DFT results

Within r²SCAN+rVV10, WNiCu$_2$S$_6$ [P1] is found to have a total spin moment of 0.00 μB per formula unit. Within r2SCAN meta-GGA, La$_3$CO$_2$ [P$\bar{3}$m1] is found to have a net moment of 0.00 μB/formula unit. Within r²SCAN+U, LaNiO$_4$ [P$\bar{1}$] is found to have a magnetic moment per formula unit of 0.00 μB. Within r2SCAN meta-GGA, Ru$_5$Nb$_2$TiGe$_2$ [R$\bar{3}$m] is found to have a magnetic moment per formula unit of 0.71 μB. indium(I) sulfide [P$\bar{3}$m1] was studied in HSE06 hybrid DFT, where its net magnetic moment equals 0.00 μB per formula unit. Within r²SCAN+D4, AuBiO$_3$ [P$\bar{1}$] is found to have a magnetic moment of 0.00 μB per formula unit. Within DFT (PBE), α-quartz germania is found to have a magnetic moment per formula unit of 0.00 μB. Within r2SCAN meta-GGA, manganese uranate [Cmmm] is found to have a net moment m per formula unit of 5.00 μB. Within revPBE, Heusler Co$_2$MnGe is found to have a total spin moment of 5.0 μB/formula unit. Within r²SCAN+rVV10, La3CI5 [P-1] is found to have a total magnetic moment of 0.00 μB/formula unit. PdBe$_2$S$_3$ [P4$_2$/mmc] was studied in HSEsol, where its total magnetic moment equals 0.00 μB per formula unit. Within r²SCAN+rVV10, Bi$_4$Sm$_5$Te [I4/m] (remark: 4f moments left out) is found to have a net magnetic moment of 0.00 μB per formula unit. POCl2F [P21/c] was studied in r²SCAN+rVV10, where its magnetic moment equals 0.00 μB/formula unit. PuNp$_2$U$_3$N$_6$ [C2/m] was studied in r2SCAN meta-GGA, where its net moment per formula unit equals 0.00 μB. Within r²SCAN+rVV10, PoO$_4$Te [C2/c] is found to have a net magnetic moment of 0.00 μB per formula unit. Zn$_4$RuLaCa [P4/nmm] was studied in r²SCAN+rVV10, where its total spin moment equals 0.00 μB per formula unit.